Calculated properties

* InKF4 (space group Pnma): r2SCAN (remark: without LO-TO splitting) highest Γ-point phonon frequency 560 cm^-1
* ordered Ta0.75Nb0.25Fe2 (space group R3m): r2SCAN K0 194 GPa
* V2CaO4 (space group P1): r²SCAN+U minimum vanadium–oxygen bond distance d_min 1.91 angstrom, minimum calcium–oxygen bond distance d_min 2.14 angstrom
* CdAgRbS2 (space group Cmme): r²SCAN+rVV10 splitting of the top two valence bands 0.36 eV